Calculated properties

Al1 Cu1 Sc1 Zn1 (F-43m) | MACE-MPA-0 (machine-learned potential) | volume of the conventional unit cell 247.3 Å³ | number of formula units Z 4 | volume per atom 15.46 Å³
GaAlPSb (R3m) | PBE | volume of the conventional unit cell (hexagonal axes) 301.6 Å³ | number of atoms in the cell 12
SrAl2SnO6 (R3) | r2SCAN | volume of the conventional unit cell (hexagonal axes) 320.0 Å³ | number of atoms in the cell 30 | volume per atom 10.67 Å³
Na3 O6 Sb1 Zn2 (C2/m) | r2SCAN | volume of the conventional unit cell 265.9 Å³ | number of formula units Z 2 | volume per atom 11.08 Å³
Cd4 S5 Sn1 (R-3m) | PET-OMat-S (machine-learned potential) | volume of the conventional unit cell (hexagonal axes, Z = 3) 649.5 Å³
InZn (Fd-3m) | TPSS | volume of the conventional unit cell (Z = 8) 334.3 Å³ | volume per atom 20.89 Å³
GaAl3B2N6 (P3m1) | SCAN | volume of the conventional unit cell (12 atoms) 109.2 Å³ | volume per atom 9.099 Å³
Sn1 V2 (I4/mmm) | vdW-DF-C09 | volume of the conventional unit cell (Z = 2) 93.88 Å³ | volume per atom 15.65 Å³